Calculated properties

Ba2Hf3S8 [No. 12] by r2SCAN+rVV10 → calculated minimum direct band gap with spin-orbit coupling 2.09 eV
Ba2Sb2O5 [No. 62] by DFT (r2SCAN) → calculated minimum direct band gap with spin-orbit coupling 2.82 eV
TlNpO3(TeO3) [No. 1] by DFT (r2SCAN) → calculated minimum direct band gap with spin-orbit coupling 1.03 eV
RbMgHgBr5 [No. 15] by r2SCAN+rVV10 → calculated minimum direct band gap with spin-orbit coupling 2.54 eV